Computed values

* LaSc2Ge3 (space group P63/mmc): r²SCAN cell volume V 282.5 Å³, number of atoms in the cell 12, volume per atom 23.54 Å³
* orthorhombic Ti<sub>3</sub>C (space group Immm): r²SCAN cell volume V (Z = 2) 117.1 Å³, volume per atom 14.64 Å³
* Zr4GeCdC2 (space group P-6m2): MS-B86bl cell volume V 139.7 Å³, number of formula units Z 1
* orthorhombic Fe<sub>2</sub>CaS<sub>4</sub> (space group Pmna): r²SCAN cell volume V (14 atoms) 329.8 Å³
* tetragonal Co<sub>4</sub>ZnS<sub>5</sub> (space group I-4m2): r²SCAN cell volume V 363.8 Å³, number of atoms in the cell 20, volume per atom 18.19 Å³
* tetragonal CdCuPd<sub>4</sub>Ni<sub>4</sub> (space group P4/mmm): r²SCAN cell volume V 132.9 Å³, number of atoms in the cell 10
* rock-salt RbH (space group Fm-3m): PET-OMat-S (machine-learned potential) cell volume V 221.6 Å³, number of atoms in the cell 8
* monoclinic Tl<sub>4</sub>Se<sub>2</sub>O<sub>7</sub> (space group Cm): r2SCAN+rVV10 cell volume V (Z = 2) 485.4 Å³
* LaTiNbO6 (space group Pna21): r²SCAN cell volume V (Z = 4) 453.6 Å³
* orthorhombic VGe<sub>2</sub> (space group Fddd): HSE cell volume V 343.1 Å³, number of formula units Z 8
* B33 NiZr (space group Cmcm): HSE cell volume V (Z = 4) 131.5 Å³
* tetragonal BeTe (space group P4<sub>2</sub>/mnm): HSE cell volume V 187.6 Å³, number of atoms in the cell 8, volume per atom 23.46 Å³